Q: What does PBEsol+DMFT give for the (101) surface of Zr4NiP (P4/mcc) (6.1 Å film)?
A: The coefficient of the T-linear term in the electronic heat capacity is 16.242 mJ/(mol K²).

Task: estimate the PBEsol+DMFT result for Rh2CdGa3 (Fmmm).
Answer: coefficient of the T-linear term in the electronic heat capacity 7.878 mJ/(mol K²)

Task: estimate the PBEsol+DMFT result for NbSnS2Se2 (P-3m1).
Answer: coefficient of the T-linear term in the electronic heat capacity 6.738 mJ/(mol K²)

Q: What does PBEsol+DMFT give for Ru2AlB2 (Cmmm)?
A: The coefficient of the T-linear term in the electronic heat capacity is 4.480 mJ/(mol K²).

Task: estimate the PBEsol+DMFT result for BeCu4S5 (R3m).
Answer: coefficient of the T-linear term in the electronic heat capacity 14.47 mJ/(mol K²)

Q: What does PBEsol+DMFT give for β-TiBr3 (P63/mcm)?
A: The coefficient of the T-linear term in the electronic heat capacity is 16.352 mJ/(mol K²).

Task: estimate the PBEsol+DMFT result for Fe2CoNiGe8 (Immm).
Answer: coefficient of the T-linear term in the electronic heat capacity 33.20 mJ/(mol K²)

Q: What does PBEsol+DMFT give for LaRhSiN (P4/nmm)?
A: The coefficient of the T-linear term in the electronic heat capacity is 2.956 mJ/(mol K²).

Q: What does PBEsol+DMFT give for Co2AgCu2In (P-6m2)?
A: The coefficient of the T-linear term in the electronic heat capacity is 94.38 mJ/(mol K²).

Q: What does PBEsol+DMFT give for Ca2IrNi3P4 (P-4m2) (at 8 GPa)?
A: The coefficient of the T-linear term in the electronic heat capacity is 14.44 mJ/(mol K²).

Task: estimate the PBEsol+DMFT result for LiNi2Si (Fm-3m).
Answer: coefficient of the T-linear term in the electronic heat capacity 6.000 mJ/(mol K²)

Task: estimate the PBEsol+DMFT result for D022 Pd3In (+2.4% shear strain between [100] and [001]).
Answer: coefficient of the T-linear term in the electronic heat capacity 2.912 mJ/(mol K²)

Task: estimate the PBEsol+DMFT result for TiIr3O8 (R-3).
Answer: coefficient of the T-linear term in the electronic heat capacity 17.94 mJ/(mol K²)

Q: What does PBEsol+DMFT give for TiTaCo3Ag (R3m)?
A: The coefficient of the T-linear term in the electronic heat capacity is 51.516 mJ/(mol K²).

Q: What does PBEsol+DMFT give for Hf4Zr4Ir4Co3Ni (P-43m) (remark: not the ground state)?
A: The coefficient of the T-linear term in the electronic heat capacity is 67.89 mJ/(mol K²).

Task: estimate the PBEsol+DMFT result for CrAs (I41md) (on the lattice of VAs).
Answer: coefficient of the T-linear term in the electronic heat capacity 21.86 mJ/(mol K²)
Measurements on unstrained CrAs (MnP type, Pnma) find a Sommerfeld coefficient of 9.1 mJ/(mol K²) (polycrystal, specific heat).

Task: estimate the PBEsol+DMFT result for VW3CN3 (Pmm2).
Answer: coefficient of the T-linear term in the electronic heat capacity 8.832 mJ/(mol K²)

Task: estimate the PBEsol+DMFT result for V2MoS6 (P-6m2).
Answer: coefficient of the T-linear term in the electronic heat capacity 24.093 mJ/(mol K²)

Q: What does PBEsol+DMFT give for PdB (I41/amd)?
A: The coefficient of the T-linear term in the electronic heat capacity is 1.314 mJ/(mol K²).

Q: What does PBEsol+DMFT give for the (100) surface of LaPdNiSb2 (P4/nmm) (6.8 Å film)?
A: The coefficient of the T-linear term in the electronic heat capacity is 7.865 mJ/(mol K²).

Q: What does PBEsol+DMFT give for Ti4PtGa (I422)?
A: The coefficient of the T-linear term in the electronic heat capacity is 20.916 mJ/(mol K²).

Q: What does PBEsol+DMFT give for MgTi3Pt4 (R-3m)?
A: The coefficient of the T-linear term in the electronic heat capacity is 17.136 mJ/(mol K²).

Task: estimate the PBEsol+DMFT result for a (10-10)-oriented surface of AuCoS2 (R-3m) (5.7 Å film).
Answer: coefficient of the T-linear term in the electronic heat capacity 3.580 mJ/(mol K²)

Q: What does PBEsol+DMFT give for Ca4Ir2Co2AlGa (C2)?
A: The coefficient of the T-linear term in the electronic heat capacity is 48.01 mJ/(mol K²).

Task: estimate the PBEsol+DMFT result for TaNbV10 (C2/m).
Answer: coefficient of the T-linear term in the electronic heat capacity 61.46 mJ/(mol K²)

Q: What does PBEsol+DMFT give for Co8Al (I4/mmm)?
A: The coefficient of the T-linear term in the electronic heat capacity is 113.58 mJ/(mol K²).

Q: What does PBEsol+DMFT give for a (0 0 1)-oriented surface of Zr2VMnGe2 (P-4m2) (14.1 Å film)?
A: The coefficient of the T-linear term in the electronic heat capacity is 31.590 mJ/(mol K²).

Q: What does PBEsol+DMFT give for a (0 1 0)-oriented surface of Mo2N3 (Cm) (4.3 Å film)?
A: The coefficient of the T-linear term in the electronic heat capacity is 5.350 mJ/(mol K²).

Task: estimate the PBEsol+DMFT result for IrNi6 (R-3m).
Answer: coefficient of the T-linear term in the electronic heat capacity 98.63 mJ/(mol K²)

Q: What does PBEsol+DMFT give for Y2CoIr2Rh (C2/m)?
A: The coefficient of the T-linear term in the electronic heat capacity is 12.612 mJ/(mol K²).

Task: estimate the PBEsol+DMFT result for D019 WCo3 (P63/mmc) (+1.5% biaxial strain in the (10-10) plane).
Answer: coefficient of the T-linear term in the electronic heat capacity 20.084 mJ/(mol K²)

Task: estimate the PBEsol+DMFT result for GdNiAs (P63/mmc).
Answer: coefficient of the T-linear term in the electronic heat capacity 2.625 mJ/(mol K²)